WErB4 in No. 55, (041) slab | r²SCAN | surface formation energy: 2.52 J/m2
Tc2WV in No. 225, (211) slab | r²SCAN | surface formation energy: 3.23 J/m2